When CoAg2CuIn2 in P3m1 is calculated with SevenNet-0 (machine-learned potential), the elastic stiffness coefficient c11 is 111.5 GPa, the elastic stiffness coefficient c12 is 92.50 GPa, the elastic stiffness coefficient c13 is 72.30 GPa, the elastic stiffness coefficient c33 is 130.2 GPa and the elastic stiffness coefficient c44 is 4.58 GPa. When C2H10K4N2OPbSe4 in P-1 is calculated with r2SCAN+rVV10 shifted to the HSE06 gap, the refractive index extrapolated to infinite wavelength is 2.04, the ion-clamped dielectric constant is 4.15, the refractive index at 589 nm is 2.34, the zero-frequency electronic birefringence Δn(0) is 0.063, the birefringence at 589 nm is 0.368 and the energy at which direct absorption first reaches 1 per micrometre is 2.23 eV. We ran r2SCAN on Ag2Ba5P in C2/c and found that its magnetic moment per atom is 0.00 μ_B/atom. When N on S's site in Sr4SeS3 in C2/m (site 4i at 0.25 0 0.75, in the growth that favours it most) is calculated with r2SCAN+rVV10 with HSE06 band edges (remark: further charges may be stable), the formation energy ΔEf with the Fermi level at the center of the bandgap is 1.41 eV.